DFT results

Task: estimate the r2SCAN+rVV10 result for monoclinic CsKSiTe2Se [C2/m].
Answer: nearest neighbours (Si–Se) 2.21 Å, nearest neighbours (Si–Te) 2.46 Å, nearest neighbours (K–Se) 3.27 Å and nearest neighbours (Cs–Se) 3.59 Å